Computed values

At the r2SCAN meta-GGA level, Na₃Bi₄Te₈ [P3̄m1] shows a total spin moment of 0.00 μB per formula unit.
At the HSE06+D3(BJ) level, Mo2ZrVSe8 [Pmm2] (remark: another spin order may be lower) shows a magnetic moment of 0.85 μB per formula unit.
At the r2SCAN meta-GGA level, WReS₃Se [P3m1] (remark: another spin order may be lower) shows a net magnetic moment of 0.82 μB/formula unit.
At the DFT (PBEsol) level, V8CrFe3 [C2/m] (remark: another spin order may be lower) shows a total spin moment of 1.62 μB per formula unit.
At the r2SCAN meta-GGA level, ScPd₂Ge [Pnma] shows a magnetic moment per formula unit of 0.00 μB.
At the DFT (PBEsol) level, Hf₂Zr₂C₃Bi₂ [P3̄m1] shows a total magnetic moment per formula unit of 0.00 μB.
At the DFT (PBE) level, ThTc [Cmcm] shows a magnetic moment per formula unit of 0.00 μB.
At the optB86b-vdW level, PbBi(OH)Te₂·2H₂O [Cm] shows a net magnetic moment per formula unit of 0.00 μB.
At the r2SCAN+rVV10 level, Tl₂ZnSiSe₄ [I4̄] shows a total magnetic moment of 0.00 μB/formula unit.
At the DFT (PBEsol) level, CsKFeGeTe₄ [I222] (remark: another spin order may be lower) shows a total magnetic moment of 4.0 μB/formula unit.
According to DFT (PBEsol), LiPt₅Cu₂Zn₂H₂ [P4/mmm] has a total magnetic moment per formula unit of 0.00 μB.
According to r2SCAN meta-GGA, Fe2CoRhP2 [Pmc21] has a total spin moment of 3.85 μB/formula unit.